## Ba3SnS5 in P4/ncc
the study of doping limits (r²SCAN+rVV10, against HSE06's band edges) results
p-type Fermi-level pinning energy above the valence-band maximum: 0.65 eV
depth of the n-type pinning level below the bottom of the conduction band: 0.92 eV

## PbCu4(SeO3)4Br2 in C2/c
r²SCAN+U results
average volume per atom: 16 Å^3/atom

## AlB2P2Sb in P3m1, trigonal
LDA results
theoretical direct band gap: 0.781 eV

## K6SnI8 in Fm-3m, cubic
r²SCAN+rVV10 shifted to the HSE06 gap results
refractive index n (λ → ∞): 1.86
electronic contribution to the dielectric constant: 3.45
optical constant n at 589 nm: 1.94
Abbe value: 14
absorption threshold for vertical transitions at α = 1 μm⁻¹: 3.77 eV
theoretical absorption onset relative to the band gap: 0.10 eV